First-principles data

According to DFT (r2SCAN), Y₈NSe₃S₄ (R3̄m, rhombohedral) has an imaginary dielectric function ε_2 (interband only) at 3 eV of 2.0 and an imaginary dielectric function ε_2 (interband only) at 5 eV of 5.3.
At the DFT (r2SCAN) level, Sr₄Pt₂Cu (R3̄m, rhombohedral) shows an imaginary dielectric function ε_2 (interband only) at 0.5 eV of 41, an imaginary dielectric function ε_2 (interband only) at 0.75 eV of 36, an imaginary dielectric function ε_2 (interband only) at 1 eV of 28, an imaginary dielectric function ε_2 (interband only) at 1.25 eV of 20, an imaginary dielectric function ε_2 (interband only) at 1.5 eV of 14 and an imaginary dielectric function ε_2 (interband only) at 2 eV of 12.
At the DFT (r2SCAN) level, Hf₂Ni₂Ag (P4/mbm, tetragonal) shows an imaginary dielectric function ε_2 (interband only) at 0.5 eV of 76, an imaginary dielectric function ε_2 (interband only) at 0.75 eV of 53, an imaginary dielectric function ε_2 (interband only) at 1 eV of 26, an imaginary dielectric function ε_2 (interband only) at 1.25 eV of 21, an imaginary dielectric function ε_2 (interband only) at 1.5 eV of 17 and an imaginary dielectric function ε_2 (interband only) at 2 eV of 20.
At the r2SCAN+U+rVV10 level, K₂LiMnCl₆ (P3̄m1, trigonal) shows an imaginary dielectric function ε_2 (interband only) at 3 eV of 0.14 and an imaginary dielectric function ε_2 (interband only) at 5 eV of 1.0.
According to r2SCAN+U, NiIrO₄ (Cmmm, orthorhombic) has an imaginary dielectric function ε_2 (interband only) at 0.5 eV of 7.2, an imaginary dielectric function ε_2 (interband only) at 0.75 eV of 15, an imaginary dielectric function ε_2 (interband only) at 1 eV of 15, an imaginary dielectric function ε_2 (interband only) at 1.25 eV of 11, an imaginary dielectric function ε_2 (interband only) at 1.5 eV of 12 and an imaginary dielectric function ε_2 (interband only) at 2 eV of 13.
At the DFT (r2SCAN) level, Ca₂Pd₅Ga₂Al (P4/mbm, tetragonal) shows an imaginary dielectric function ε_2 (interband only) at 3 eV of 5.5 and an imaginary dielectric function ε_2 (interband only) at 5 eV of 6.2.
According to DFT (r2SCAN), SrMg₇Zn₅ (Imm2, orthorhombic) has an imaginary dielectric function ε_2 (interband only) at 0.5 eV of 120, an imaginary dielectric function ε_2 (interband only) at 0.75 eV of 76, an imaginary dielectric function ε_2 (interband only) at 1 eV of 50, an imaginary dielectric function ε_2 (interband only) at 1.25 eV of 53, an imaginary dielectric function ε_2 (interband only) at 1.5 eV of 39 and an imaginary dielectric function ε_2 (interband only) at 2 eV of 19.
At the DFT (r2SCAN) level, La₅CoAl₂ (Pbam, orthorhombic) shows an imaginary dielectric function ε_2 (interband only) at 0.5 eV of 81, an imaginary dielectric function ε_2 (interband only) at 0.75 eV of 51, an imaginary dielectric function ε_2 (interband only) at 1 eV of 36, an imaginary dielectric function ε_2 (interband only) at 1.25 eV of 34, an imaginary dielectric function ε_2 (interband only) at 1.5 eV of 26 and an imaginary dielectric function ε_2 (interband only) at 2 eV of 21.
According to DFT (r2SCAN), Y₃Pd₄Zn₄ (Immm, orthorhombic) has an imaginary dielectric function ε_2 (interband only) at 3 eV of 9.4 and an imaginary dielectric function ε_2 (interband only) at 5 eV of 4.2.
According to DFT (r2SCAN), Sc₃MgZn₈ (P3m1, trigonal) has an imaginary dielectric function ε_2 (interband only) at 3 eV of 10 and an imaginary dielectric function ε_2 (interband only) at 5 eV of 11.
At the DFT (r2SCAN) level, TaNbCu2Al2 (Amm2) shows an imaginary dielectric function ε_2 (interband only) at 0.5 eV of 66, an imaginary dielectric function ε_2 (interband only) at 0.75 eV of 53, an imaginary dielectric function ε_2 (interband only) at 1 eV of 51, an imaginary dielectric function ε_2 (interband only) at 1.25 eV of 49, an imaginary dielectric function ε_2 (interband only) at 1.5 eV of 33 and an imaginary dielectric function ε_2 (interband only) at 2 eV of 21.
At the DFT (r2SCAN) level, MnFe₂Ni (I4/mmm, tetragonal) shows an imaginary dielectric function ε_2 (interband only) at 3 eV of 21 and an imaginary dielectric function ε_2 (interband only) at 5 eV of 6.6.
According to DFT (r2SCAN), Nb₄CAs₂ (Pbam, orthorhombic) has an imaginary dielectric function ε_2 (interband only) at 0.5 eV of 70, an imaginary dielectric function ε_2 (interband only) at 0.75 eV of 45, an imaginary dielectric function ε_2 (interband only) at 1 eV of 36, an imaginary dielectric function ε_2 (interband only) at 1.25 eV of 32, an imaginary dielectric function ε_2 (interband only) at 1.5 eV of 27 and an imaginary dielectric function ε_2 (interband only) at 2 eV of 22.
At the DFT (r2SCAN) level, Ba₃Ca₄Au₄ (Immm, orthorhombic) shows an imaginary dielectric function ε_2 (interband only) at 3 eV of 2.4 and an imaginary dielectric function ε_2 (interband only) at 5 eV of 5.6.
At the r2SCAN+rVV10 level, Ta₂WTe₆ (C2/m, monoclinic) shows an imaginary dielectric function ε_2 (interband only) at 0.5 eV of 29, an imaginary dielectric function ε_2 (interband only) at 0.75 eV of 19, an imaginary dielectric function ε_2 (interband only) at 1 eV of 11, an imaginary dielectric function ε_2 (interband only) at 1.25 eV of 7.6, an imaginary dielectric function ε_2 (interband only) at 1.5 eV of 7.0 and an imaginary dielectric function ε_2 (interband only) at 2 eV of 11.
According to DFT (r2SCAN), MnPd₄Pt₄ (I4/mmm, tetragonal) has an imaginary dielectric function ε_2 (interband only) at 3 eV of 16 and an imaginary dielectric function ε_2 (interband only) at 5 eV of 4.7.
According to DFT (r2SCAN), Ac₂Ir₅B₄ (Fmmm, orthorhombic) has an imaginary dielectric function ε_2 (interband only) at 0.5 eV of 5.9, an imaginary dielectric function ε_2 (interband only) at 0.75 eV of 16, an imaginary dielectric function ε_2 (interband only) at 1 eV of 18, an imaginary dielectric function ε_2 (interband only) at 1.25 eV of 20, an imaginary dielectric function ε_2 (interband only) at 1.5 eV of 23 and an imaginary dielectric function ε_2 (interband only) at 2 eV of 21.
According to DFT (r2SCAN), Ti₃Zn₄Ga₂ (C2/m, monoclinic) has an imaginary dielectric function ε_2 (interband only) at 3 eV of 12 and an imaginary dielectric function ε_2 (interband only) at 5 eV of 22.
According to DFT (r2SCAN), La4Ag2Au3 (C2/m) has an imaginary dielectric function ε_2 (interband only) at 3 eV of 6.7 and an imaginary dielectric function ε_2 (interband only) at 5 eV of 6.6.
According to DFT (r2SCAN), BaPdO₂ (P4/mmm, tetragonal) has an imaginary dielectric function ε_2 (interband only) at 3 eV of 3.1 and an imaginary dielectric function ε_2 (interband only) at 5 eV of 3.9.
At the DFT (r2SCAN) level, Mg₇Ga₅Sn (Imm2, orthorhombic) shows an imaginary dielectric function ε_2 (interband only) at 3 eV of 7.8 and an imaginary dielectric function ε_2 (interband only) at 5 eV of 1.8.
At the DFT (r2SCAN) level, CoPt₃ (Pmm2, orthorhombic) shows an imaginary dielectric function ε_2 (interband only) at 0.5 eV of 128, an imaginary dielectric function ε_2 (interband only) at 0.75 eV of 76, an imaginary dielectric function ε_2 (interband only) at 1 eV of 55, an imaginary dielectric function ε_2 (interband only) at 1.25 eV of 41, an imaginary dielectric function ε_2 (interband only) at 1.5 eV of 34 and an imaginary dielectric function ε_2 (interband only) at 2 eV of 24.
According to DFT (r2SCAN), ordered VW₁.₅Mo₁.₅ (Immm, orthorhombic) has an imaginary dielectric function ε_2 (interband only) at 0.5 eV of 61, an imaginary dielectric function ε_2 (interband only) at 0.75 eV of 39, an imaginary dielectric function ε_2 (interband only) at 1 eV of 37, an imaginary dielectric function ε_2 (interband only) at 1.25 eV of 36, an imaginary dielectric function ε_2 (interband only) at 1.5 eV of 35 and an imaginary dielectric function ε_2 (interband only) at 2 eV of 25.
According to DFT (r2SCAN), Sr2CaAu (Cmcm) has an imaginary dielectric function ε_2 (interband only) at 3 eV of 2.2 and an imaginary dielectric function ε_2 (interband only) at 5 eV of 3.3.
According to DFT (r2SCAN), La₃Ni₂Ru (P4/mmm, tetragonal) has an imaginary dielectric function ε_2 (interband only) at 0.5 eV of 47, an imaginary dielectric function ε_2 (interband only) at 0.75 eV of 52, an imaginary dielectric function ε_2 (interband only) at 1 eV of 39, an imaginary dielectric function ε_2 (interband only) at 1.25 eV of 32, an imaginary dielectric function ε_2 (interband only) at 1.5 eV of 28 and an imaginary dielectric function ε_2 (interband only) at 2 eV of 20.
At the DFT (r2SCAN) level, Ti₃Pd₅ (P4/mmm, tetragonal) shows an imaginary dielectric function ε_2 (interband only) at 3 eV of 21 and an imaginary dielectric function ε_2 (interband only) at 5 eV of 8.8.
At the DFT (r2SCAN) level, AgAu₅Zn₂ (Immm, orthorhombic) shows an imaginary dielectric function ε_2 (interband only) at 0.5 eV of 75, an imaginary dielectric function ε_2 (interband only) at 0.75 eV of 50, an imaginary dielectric function ε_2 (interband only) at 1 eV of 20, an imaginary dielectric function ε_2 (interband only) at 1.25 eV of 12, an imaginary dielectric function ε_2 (interband only) at 1.5 eV of 9.7 and an imaginary dielectric function ε_2 (interband only) at 2 eV of 9.9.
According to DFT (r2SCAN), Y₆CuSe₃S₂ (C2/m, monoclinic) has an imaginary dielectric function ε_2 (interband only) at 0.5 eV of 34, an imaginary dielectric function ε_2 (interband only) at 0.75 eV of 34, an imaginary dielectric function ε_2 (interband only) at 1 eV of 29, an imaginary dielectric function ε_2 (interband only) at 1.25 eV of 21, an imaginary dielectric function ε_2 (interband only) at 1.5 eV of 13 and an imaginary dielectric function ε_2 (interband only) at 2 eV of 7.0.
According to DFT (r2SCAN), LaPdCu (C2/m) has an imaginary dielectric function ε_2 (interband only) at 0.5 eV of 53, an imaginary dielectric function ε_2 (interband only) at 0.75 eV of 44, an imaginary dielectric function ε_2 (interband only) at 1 eV of 36, an imaginary dielectric function ε_2 (interband only) at 1.25 eV of 25, an imaginary dielectric function ε_2 (interband only) at 1.5 eV of 19 and an imaginary dielectric function ε_2 (interband only) at 2 eV of 15.
According to DFT (r2SCAN), LaZn2In2 (I4/mmm) has an imaginary dielectric function ε_2 (interband only) at 0.5 eV of 26, an imaginary dielectric function ε_2 (interband only) at 0.75 eV of 36, an imaginary dielectric function ε_2 (interband only) at 1 eV of 34, an imaginary dielectric function ε_2 (interband only) at 1.25 eV of 29, an imaginary dielectric function ε_2 (interband only) at 1.5 eV of 26 and an imaginary dielectric function ε_2 (interband only) at 2 eV of 25.
At the DFT (r2SCAN) level, quaternary Heusler TaFeCoAl shows an imaginary dielectric function ε_2 (interband only) at 3 eV of 21 and an imaginary dielectric function ε_2 (interband only) at 5 eV of 10.
According to DFT (r2SCAN), B2 LaZn has an imaginary dielectric function ε_2 (interband only) at 3 eV of 7.9 and an imaginary dielectric function ε_2 (interband only) at 5 eV of 6.1.